First-principles data

Q: What does PET-OMAD-S (machine-learned potential) give for tetragonal ScHfAuZn [P4mm]?
A: The lowest optical phonon at the zone centre (negative if imaginary) is 85.80 cm⁻¹.

Q: What does HSE06 + spin-orbit coupling give for free carriers (electrons) in tetragonal LaMgSn2 [I-42m]?
A: The Seebeck coefficient at 300 K (doping 1e+18 per cm³) is -1 μV/K, the Seebeck coefficient at 300 K (doping 1e+19 per cm³) is -1 μV/K, the Seebeck coefficient at 300 K (doping 1e+20 per cm³) is -3 μV/K and the Seebeck coefficient at 300 K (doping 1e+21 per cm³) is 0 μV/K.